Ba2VWO6 (space group Fm-3m), element: V
functional: harmonic phonons (r2SCAN+U, with PBE+U's Born charges)
high-to-low edge ratio of the lowest vibrational band gap in r2SCAN with a Hubbard U correction (1 if no gap exists): 1.19
vibrational zero-point energy at the r2SCAN+U level: 59.5 meV per atom
S_vib (298 K, r2SCAN+U): 219 J/(mol K)
harmonic isochoric heat capacity at 298 K from r2SCAN with a Hubbard U correction: 199 J/(mol K)
average vibrational frequency of V atoms (r2SCAN+U): 262 cm-1
square root of the one-axis MSD of vanadium atoms at 298 K calculated with r²SCAN+U: 0.058 Å

lithium tetrahydridoborate (LiBH4) (space group P212121)
functional: a learned potential, harmonic, on a structure that the potential relaxed and DFT didn't
edge ratio ν_high/ν_low of the lowest-lying vibrational band gap predicted by an ML potential (1 for a gapless spectrum): 1.03
zero-point energy from a machine-learned potential: 189.6 meV per atom
S_vib (298 K, MLIP): 70.2 J/(mol K)
measured: LiBH4 (Pnma): standard entropy = 75.9 J/(mol K) (298 K)

ordered Si0.25Ge0.75O2 (space group Immm)
functional: PET-OMAD-S (machine-learned potential)
mean coefficient of linear thermal expansion at T = 300 K: 5.643 ppm/°C
average Grüneisen parameter at 300 K: 1.265
C_P(T = 300 K): 50.34 J/(mol K)
entropy at 298.15 K: 38.40 J/(mol K)

Sr2AuAs (space group Fm-3m)
functional: PBEsol, quasi-harmonic to first order, at constant pressure, with the electrons' part, if any
heat capacity at constant pressure at 300 K by PBEsol: 100.4 J/(mol K)

Na3GdO3 (space group Pm-3m)
functional: a learned potential, harmonic, on a structure that the potential relaxed and DFT didn't
edge ratio ν_high/ν_low of the lowest-lying vibrational band gap predicted by an ML potential (1 for a gapless spectrum): 1
zero-point energy from a machine-learned potential: 48.2 meV per atom
S_vib (298 K, MLIP): 167.3 J/(mol K)

SrPt3As (space group P4mm)
functional: PET-OMAD, harmonic, on a structure that the potential relaxed and DFT didn't
edge ratio ν_high/ν_low of the lowest-lying vibrational band gap predicted by an ML potential (1 for a gapless spectrum): 1.12
zero-point energy from a machine-learned potential: 23.2 meV per atom
S_vib (298 K, MLIP): 206.5 J/(mol K)

beta-tin elemental silicon (Si)
functional: PBEsol
mean coefficient of linear thermal expansion at T = 300 K: 11.67 ppm/°C
average Grüneisen parameter at 300 K: 1.620
C_P(T = 300 K): 22.88 J/(mol K)
entropy at 298.15 K: 25.78 J/(mol K)
measured: Si (Fd-3m): Grüneisen parameter = 0.44 (298 K, heat capacity taken from Debye model, expansion and bulk modulus); Si (cubic, Fd-3m): heat capacity = 20 J/(mol K) (single crystal), standard entropy = 4.5 cal/(mol K); Si (phase not stated): linear thermal expansion coefficient = 2.6 10⁻⁶/K (thermally oxidized Si substrate)

ThSbAs (space group I4/mmm)
functional: PBEsol, harmonic, at constant volume
harmonic C_v(298 K) from PBEsol: 72.6 J/(mol K)